Simulation summary

Compound, Space group, Method, Result
ordered Al0.25In0.75GaO3, #164, GGA-PBE, volume of the unit cell (20 atoms) 230.7 Å³
MnRu2As, #225, GGA-PBEsol, volume of the unit cell 211.8 Å³; number of atoms in the cell 16
Zr2Co6B, #225, r2SCAN meta-GGA, volume of the unit cell (36 atoms) 425.5 Å³
Sr2TiMnO6, #123, GGA-PBE, volume of the unit cell (Z = 1) 118.4 Å³